Simulation summary

HSE06 hybrid DFT gives V_O-Ti_Mg in B1 magnesium monoxide (remark: Ti_Mg–v_O(+4) may not be converged) a binding energy of the complex for Ti_Mg•• + V_O•• -> (Ti_Mg–V_O)•••• (positive means attraction) of -1.92 eV.
r2SCAN+rVV10 predicts that recoil-free γ-ray resonance absorption by antimony-121 in AlSbO₃ (P2₁2₁2₁, #19) has a Sb IS vs. InSb of -3.16 mm/s, an eQV_zz(Sb) of 19.03 mm/s, a principal EFG component V_zz at the Sb site of -43.4 ×10²¹ V/m² and an EFG asymmetry parameter η at the Sb site of 0.56.
r2SCAN+rVV10 predicts that MoZrTi₂Se₈ (C2/m, #12) has an average layer-to-layer distance of 6.150 Å.
r2SCAN+rVV10 gives C₁₁H₁₄N₂O₆S (P2₁, #4) a principal EFG component V_zz at the S site of 3.62 ×10²¹ V/m², an EFG asymmetry parameter η at the S site of 0.42, a magnitude of the S quadrupole coupling constant of 6.08 MHz and a highest ν_NQR(S) of 3.13 MHz.
r2SCAN meta-GGA predicts that Ga₂ZnFeBa (P4/mmm, #123) has a CIE 1976 lightness of 76, an a* coordinate in CIELAB color space of 3, a b* value of -2 and a chroma C* of 4.
r2SCAN meta-GGA gives Pt₂BaP₃ (P2₁/c, #14) an elastic constant C44 of 35.6 GPa, an elastic constant C55 of 74.3 GPa, an elastic constant C66 of 44.0 GPa, an elastic constant C15 of 35.8 GPa, an elastic constant C25 of 17.9 GPa and an elastic constant C35 of 10.5 GPa.
r2SCAN+rVV10 gives Rh(100) deposited on TlAlF₄(001) a shortest film–substrate distance of 2.85 Å and an interfacial dipole energy of 1.08 eV.
r2SCAN + spin-orbit coupling gives C6H9Cl3O3 (P21) a r2SCAN band gap with spin-orbit coupling of 4.92 eV.
DFT (PBEsol) predicts that AgGePSe (R3m, #160) (remark: without LO-TO splitting) has a highest phonon wavenumber at q = 0 (without LO–TO splitting) of 351 cm-1.
HSE06 hybrid DFT predicts that CuNi₂Ru (P-6m2, #187) has a DOS within ~0.2 eV of E_F of 0.625 states/eV per atom and a mean carrier speed at the Fermi energy of 5.259 10⁵ m/s.
r2SCAN meta-GGA gives Ga₂ZnCoLa (P4/mmm, #123) a wavelength of the reflectance dip of 480 nm and a R_min at the reflectivity dip of 46 %.
r2SCAN meta-GGA gives FeNa₂KH₆ (P-1, #2) a separation of the two highest valence bands in the VBM spin channel of 0.04 eV.